Simulation summary

When Sc2MgZn8 (Immm) is calculated with r2SCAN meta-GGA, the formation energy relative to the convex hull is 102 meV per atom, the cohesive energy per atom is 2.16 eV atom⁻¹, the DOS at E$_{F}$ is 0.37 per eV per atom, the γ$_{band}$ is 9.6 mJ/(mol K²) and the mass per unit volume is 5.80 g/cm3.

We ran r2SCAN meta-GGA on CaYCu4 (Imm2) and found that its formation energy relative to the convex hull is 22 meV per atom, its cohesive energy per atom is 3.79 eV atom⁻¹, its DOS at E$_{F}$ is 0.52 per eV per atom, its γ$_{band}$ is 7.38 mJ/(mol K²) and its mass per unit volume is 5.92 g/cm3.